1. Pm-3m ZrIr3(110) deposited on F-43m BP(110): r²SCAN+rVV10 with HSE06 band edges (remark: this method failed a lab check: a barrier's change between two metals on one substrate) n-type SBH 1.33 eV, p-type SBH 0.62 eV
2. MgCdGe2As4 (space group I-4), point defect C(As): HSE (0/-1) acceptor level above the valence band 0.02 eV, (0/-1) acceptor level below the conduction band 1.09 eV
3. Cs2TlP (space group Imm2): r²SCAN+rVV10 distance to the convex hull 60 meV/atom, cohesive energy per atom 2.22 eV atom⁻¹, theoretical density 4.96 g/cc, ΔEf with SOC -0.364 eV atom⁻¹
4. Rb8O3Cl2 (space group C2/m): r²SCAN+rVV10 heat of formation -1.44 eV atom⁻¹
5. Ca3AgGa2 (space group P4/mmm): r²SCAN electronic DOS at the Fermi energy 0.47 per eV per atom
6. Zr6GaBi (space group Pm-3): r²SCAN Zr 4d PDOS per atom integrated over occupied states 3.1, DOS-weighted average of E − EF over occupied Zr 4d states -1.49 eV, Ga 4s PDOS per atom integrated over occupied states 1.2, DOS-weighted average of E − EF over occupied Ga 4s states -6.68 eV, Ga 4p PDOS per atom integrated over occupied states 2.6, DOS-weighted average of E − EF over occupied Ga 4p states -2.17 eV
7. Ca2LaIrO6 (space group P21/c): r²SCAN net spin moment 0.20 μ_B/atom
8. Ca2Pt3Cu (space group R-3m), neutral point defect Vac(Cu), 24-atom cell, from the pure elements: TM (remark: doubtful: it includes the strain energy of another functional's geometry) ΔEf 1.51 eV
9. NpIBrF (space group R3m): r²SCAN+rVV10 electric field gradient (EFG) Vzz at iodine nuclei 5.93 ×10²¹ V/m², ηQ(I) 0.00, absolute value of eQV_zz/h at the iodine nucleus 98.7 MHz, max. NQR freq. (I) 29.6 MHz, electric field gradient (EFG) Vzz at bromine nuclei 2.81 ×10²¹ V/m², ηQ(Br) 0.00
10. SbO(AsO4) (space group C2/c): HSE theoretical band-gap energy 4.00 eV
11. ordered ZnTe0.2Se0.8 (space group I-4m2), valence-band holes: r²SCAN+SOC thermopower S with 1e+18 carriers/cm³ at 900 K 673 uV/K, thermopower S with 1e+19 carriers/cm³ at 900 K 476 uV/K, thermopower S with 1e+20 carriers/cm³ at 900 K 290 uV/K, thermopower S with 1e+21 carriers/cm³ at 900 K 126 uV/K
12. AgCuIn2S4 (space group I-4), valence-band holes: r²SCAN+SOC (remark: The undoped crystal's own electrons and holes change the coefficient by 10 μV/K or more up to 10¹⁹ per cm³ at 600 K and up to 10¹⁹ at 900 K, and the second set's often at heavier doping and lower temperature too. Those values, of which some even have their sign reversed, hang on the gap, and on giving electrons and holes the same relaxation time. r2SCAN usually makes a gap too narrow. HSE06 gives these bands a gap of 1.26 eV) thermopower S with 1e+18 carriers/cm³ at 900 K -176 uV/K, thermopower S with 1e+19 carriers/cm³ at 900 K 126 uV/K, thermopower S with 1e+20 carriers/cm³ at 900 K 361 uV/K, thermopower S with 1e+21 carriers/cm³ at 900 K 185 uV/K